First-principles data

Sr4AuZn (P4/mmm)
functional: r²SCAN
mean Bader charge (Sr): 1.00 e
mean Bader charge (Au): -1.99 e
mean Bader charge (Zn): -2.02 e

ZnFeO3 (No. 2)
functional: r2SCAN+U
largest spin moment within a sphere: 3.29 μB

Rh4BiP3S4 (No. 1), ordered P1 structure with 42% unlike-atom pairs
functional: r²SCAN
formation energy: -0.68 eV/atom

V2O3(SeO3)2 (No. 14), C(O) center, site multiplicity 4, Wyckoff letter e, coordinates 0.06 0.54 0.84
functional: r2SCAN+rVV10 with HSE06 band edges
remark: further charges may be stable
emission width at 300 K (hole capture at charge +1): 0.58 eV

Tl2Bi2SnO6 (No. 147)
functional: r2SCAN+rVV10
nearest neighbours (Sn–O): 2.09 Å
nearest neighbours (Bi–O): 2.27 Å
nearest neighbours (Tl–O): 2.47 Å

ZrAuZn2 (No. 63)
functional: r²SCAN
field gradient Vzz (Zr): 2.55 ×10²¹ V/m²
field gradient's asymmetry (Zr): 0.99
quadrupole coupling size (Zr): 10.8 MHz
highest NQR line (Zr): 2.88 MHz
field gradient Vzz (Zn): 1.46 ×10²¹ V/m²
field gradient's asymmetry (Zn): 0.28

Pd4CrCu11 (No. 47), intermediate pair
functional: r²SCAN
shortest distance between the two Cr atoms: 3.690 Å

Y6In5Ga (No. 65)
functional: r²SCAN
shear modulus: 23.9 GPa
Young's modulus: 63.7 GPa
Poisson ratio: 0.33
density: 6.30 g/cm³
hydrostatic bulk modulus: 62.1 GPa
universal anisotropy index: 5.2

CaZn7O8 (P3m1)
functional: r²SCAN
mean longitudinal polar phonon: 69 meV

Li4VF7 (No. 216)
functional: r2SCAN+U
energy above hull: 32 meV/atom
density: 2.48 g/cm³

Li2ZrSnS4 (P2/c)
functional: r2SCAN+D3
shear modulus: 27 GPa
Young's modulus: 67 GPa

La2Ni4GaSi (No. 164)
functional: r²SCAN
reflectance (450 nm): 48 %
reflectance (550 nm): 52 %
reflectance (633 nm): 55 %
reflectance (650 nm): 56 %